Computed values

Mn-Au-Cu compound MnAu₈Cu₂ [C2/m] / PET-OMat-S (machine-learned potential) / bulk modulus K: 132 GPa
CaMgIn₄S₈ (calcium magnesium indium sulfide) [R3m], n-type conduction / HSE06 + SOC / largest ratio of power factor to scattering time at 300 K: 1.6 ×10¹⁰ W/(m K² s) / largest ratio of power factor to scattering time at 600 K: 4.3 ×10¹⁰ W/(m K² s) / largest ratio of power factor to scattering time at 900 K: 7.6 ×10¹⁰ W/(m K² s)